Computed values

With r2SCAN meta-GGA, we obtain for orthorhombic Ca$_{2}$Cu$_{3}$ (Cmce, No. 64) an unscreened plasma energy of the conduction electrons of 4.53 eV, a lowest of the three principal unscreened plasma energies of 3.27 eV, a first (lowest) plasmon energy of 9.42 eV, a plasmonic FOM (−Re ε/Im ε) at 633 nm of 1.2, a percentage of solar radiation absorbed by an opaque slab of 31 % and a visible light transmittance of a 10 nm film of 45 %.